Q: What does r2SCAN+rVV10 give for LiGe2Br5 (110) [Cm, monoclinic]?
A: The surface energy is 0.2 J/m².

Q: What does r2SCAN give for the (101) surface of Tb2Ni2Zn [Immm] (ending in half a plane of Zn over Tb)?
A: The surface energy is 1.4 J/m².

Task: estimate the r2SCAN result for the (100) surface of HfNi2Cu [I4/mmm] (7.5 Å film).
Answer: surface energy 2.3 J/m²

Q: What does r2SCAN+rVV10 give for the (105) surface of SrBi2Ta2O9 [I4/mmm]?
A: The surface energy is 1.2 J/m².

Task: estimate the r2SCAN result for ScC (210) [Pnma, orthorhombic].
Answer: surface energy 1.7 J/m²

Q: What does r2SCAN+SOC give for PdZn3 (100) [I4/mmm, tetragonal] (film thickness 9.2 Å) (remark: doubtful: it includes the strain energy of another functional's geometry)?
A: The surface energy is 1.4 J/m².

Q: What does r2SCAN give for the (111) surface of Sc2Ni [Fd-3m] (ending in half a plane of Sc over 3 Sc)?
A: The surface energy is 1.5 J/m².

Task: estimate the r2SCAN+rVV10 result for the (101) surface of YZnAsO [P4/nmm].
Answer: surface energy 1.1 J/m²